First-principles data

DFT-HSE06 predicts that KLi4BaSb3 (P4/mmm) has a calculated band gap of 0.70 eV.